First-principles data

Q: What does r2SCAN+rVV10 give for Sc4AsS4 in I4/m, tetragonal?
A: The calculated density is 3.53 g/cm3, the signed distance to the hull of all other phases (positive above) is 72 meV/atom, the E_coh is 5.61 eV atom⁻¹ and the DOS(EF) is 0.27 per eV per atom.